r2SCAN+rVV10 with HSE06 band edges predicts that a substitutional Sb impurity at the Se site (Sb_Se) in Ba2TeSe2 (space group I4/mmm) (remark: further charges may be stable) has a zero-phonon line (ZPL) for electron capture at q = 0 of 1.04 eV, a relaxation energy for electron capture in charge state 0 of 0.34 eV, a mean phonon energy Eph for capture of an electron by the 0 charge state of 14 meV, a lower limit of the Huang-Rhys parameter for electron capture at q = 0 of 24.0, a classical electron capture barrier for charge state 0 of 0.36 eV and a vertical emission energy for radiative electron capture by the 0 state of 0.70 eV. r2SCAN with HSE06 band edges predicts that a substitutional W impurity at the Sb site (W_Sb) in Al3Sr3Ge2SbO14 (space group P321) has a no-phonon line energy for hole trapping by the defect in charge state 0 of 4.10 eV, a reorganization energy for hole capture by the q = 0 defect of 1.16 eV, a mean phonon energy Eph for capture of a hole by the 0 charge state of 86 meV, a lower-bound Huang-Rhys factor for capture of a hole by the defect with charge 0 of 13.5 and a PL peak position for radiative hole capture by the 0 charge state of 2.94 eV. r2SCAN+rVV10 with HSE06 band edges predicts that a Tl monovacancy (V_Tl) in TlLiHPO3 (space group C2) (remark: further charges may be stable) has a no-phonon line energy for hole trapping by the defect in charge state -2 of 4.94 eV, a reorganization energy for hole capture by the q = -2 defect of 0.89 eV, a mean phonon energy Eph for capture of a hole by the -2 charge state of 40 meV, a classical barrier ΔEb for non-radiative hole capture in the -2 charge state of 4.59 eV, a PL peak position for radiative hole capture by the -2 charge state of 4.05 eV and an emission FWHM at 300 K for hole capture in charge state -2 of 0.55 eV. r2SCAN with HSE06 band edges gives the N self-interstitial (N_i) in wurtzite AlN a no-phonon line energy for hole trapping by the defect in charge state -1 of 2.81 eV, a reorganization energy for hole capture by the q = -1 defect of 1.15 eV, a PL peak position for radiative hole capture by the -1 charge state of 1.66 eV and an emission FWHM at 300 K for hole capture in charge state -1 of 0.73 eV. r2SCAN with HSE06 band edges predicts that Br on Se's site in wurtzite BeSe (space group P63mc) has a no-phonon line energy for hole trapping by the defect in charge state -1 of 2.68 eV, a reorganization energy for hole capture by the q = -1 defect of 1.01 eV, a mean phonon energy Eph for capture of a hole by the -1 charge state of 54 meV, a classical barrier ΔEb for non-radiative hole capture in the -1 charge state of 0.68 eV, a PL peak position for radiative hole capture by the -1 charge state of 1.66 eV and an emission FWHM at 300 K for hole capture in charge state -1 of 0.62 eV. r2SCAN with HSE06 band edges predicts that a substitutional Al impurity at the Mg site (Al_Mg) in Mg6SeS5 (space group C2/m) (Wyckoff position 8j (0.24, 0.33, 0.75)) has a no-phonon line energy for hole trapping by the defect in charge state 0 of 3.26 eV, a reorganization energy for hole capture by the q = 0 defect of 0.62 eV, a mean phonon energy Eph for capture of a hole by the 0 charge state of 34 meV, a lower-bound Huang-Rhys factor for capture of a hole by the defect with charge 0 of 18.3, a classical barrier ΔEb for non-radiative hole capture in the 0 charge state of 2.83 eV and a PL peak position for radiative hole capture by the 0 charge state of 2.64 eV. r2SCAN+rVV10 with HSE06 band edges gives the S self-interstitial (S_i) in emplectite CuBiS2 a no-phonon line energy for hole trapping by the defect in charge state -2 of 0.89 eV, a reorganization energy for hole capture by the q = -2 defect of 0.09 eV, a PL peak position for radiative hole capture by the -2 charge state of 0.81 eV and an emission FWHM at 300 K for hole capture in charge state -2 of 0.16 eV. r2SCAN with HSE06 band edges gives a H interstitial (H_i) in 2H-CoAgO2 a no-phonon line energy for hole trapping by the defect in charge state 0 of 2.15 eV, a reorganization energy for hole capture by the q = 0 defect of 0.54 eV, a PL peak position for radiative hole capture by the 0 charge state of 1.61 eV and an emission FWHM at 300 K for hole capture in charge state 0 of 0.40 eV. r2SCAN+rVV10 with HSE06 band edges gives a substitutional Sb impurity at the Se site (Sb_Se) in monoclinic InSe (remark: further charges may be stable) a zero-phonon line (ZPL) for electron capture at q = 0 of 1.35 eV, a relaxation energy for electron capture in charge state 0 of 0.31 eV, a mean phonon energy Eph for capture of an electron by the 0 charge state of 17 meV, a lower limit of the Huang-Rhys parameter for electron capture at q = 0 of 18.1, a classical electron capture barrier for charge state 0 of 0.89 eV and a vertical emission energy for radiative electron capture by the 0 state of 1.05 eV. r2SCAN+rVV10 with HSE06 band edges gives a substitutional Ni impurity at the Cu site (Ni_Cu) in CuBiO2 (space group P21/m) a no-phonon line energy for hole trapping by the defect in charge state 0 of 0.92 eV, a reorganization energy for hole capture by the q = 0 defect of 0.47 eV, a mean phonon energy Eph for capture of a hole by the 0 charge state of 25 meV, a lower-bound Huang-Rhys factor for capture of a hole by the defect with charge 0 of 18.7, a classical barrier ΔEb for non-radiative hole capture in the 0 charge state of 0.11 eV and a PL peak position for radiative hole capture by the 0 charge state of 0.45 eV. r2SCAN+rVV10 with HSE06 band edges gives a substitutional Cl impurity at the O site (Cl_O) in C4H4CaO6 (space group C2/c) (Wyck. 8f, x/a = 0.1, y/b = 0.46, z/c = 0.8) a no-phonon line energy for hole trapping by the defect in charge state 0 of 3.65 eV, a reorganization energy for hole capture by the q = 0 defect of 2.57 eV, a mean phonon energy Eph for capture of a hole by the 0 charge state of 61 meV, a lower-bound Huang-Rhys factor for capture of a hole by the defect with charge 0 of 42.5, a classical barrier ΔEb for non-radiative hole capture in the 0 charge state of 0.11 eV and a PL peak position for radiative hole capture by the 0 charge state of 1.08 eV. r2SCAN+rVV10 with HSE06 band edges predicts that a substitutional F impurity at the S site (F_S) in α-HgS has a zero-phonon line (ZPL) for electron capture at q = 0 of 1.35 eV, a relaxation energy for electron capture in charge state 0 of 1.23 eV, a mean phonon energy Eph for capture of an electron by the 0 charge state of 5 meV, a lower limit of the Huang-Rhys parameter for electron capture at q = 0 of 247.7 and a classical electron capture barrier for charge state 0 of 0.00 eV. r2SCAN with HSE06 band edges predicts that O vacancy in BaAl(BO3)F2 (space group P-62c) (remark: further charges may be stable) has a no-phonon line energy for hole trapping by the defect in charge state +1 of 4.17 eV, a reorganization energy for hole capture by the q = +1 defect of 3.20 eV, a mean phonon energy Eph for capture of a hole by the +1 charge state of 76 meV, a lower-bound Huang-Rhys factor for capture of a hole by the defect with charge +1 of 42.4 and a classical barrier ΔEb for non-radiative hole capture in the +1 charge state of 0.07 eV. HSE06 gives a substitutional Cl impurity at the O site (Cl_O) in t-ZrO2 (remark: further charges may be stable) a no-phonon line energy for hole trapping by the defect in charge state 0 of 5.35 eV, a reorganization energy for hole capture by the q = 0 defect of 1.05 eV, a mean phonon energy Eph for capture of a hole by the 0 charge state of 62 meV, a lower-bound Huang-Rhys factor for capture of a hole by the defect with charge 0 of 16.9, a classical barrier ΔEb for non-radiative hole capture in the 0 charge state of 4.43 eV and a PL peak position for radiative hole capture by the 0 charge state of 4.31 eV. r2SCAN+rVV10 with HSE06 band edges gives a Hg monovacancy (V_Hg) in In4HgP4S (space group R3m) a zero-phonon line (ZPL) for electron capture at q = -1 of 0.63 eV, a relaxation energy for electron capture in charge state -1 of 0.48 eV, a mean phonon energy Eph for capture of an electron by the -1 charge state of 15 meV, a lower limit of the Huang-Rhys parameter for electron capture at q = -1 of 31.2 and a classical electron capture barrier for charge state -1 of 0.01 eV. r2SCAN with HSE06 band edges gives N on O's site in La2ZnPtO6 (space group P21/c) (site 4e at 0.26 0.7 0.05) a zero-phonon line (ZPL) for electron capture at q = 0 of 1.71 eV, a relaxation energy for electron capture in charge state 0 of 0.67 eV, a mean phonon energy Eph for capture of an electron by the 0 charge state of 51 meV, a lower limit of the Huang-Rhys parameter for electron capture at q = 0 of 13.1, a classical electron capture barrier for charge state 0 of 0.40 eV and a vertical emission energy for radiative electron capture by the 0 state of 1.03 eV.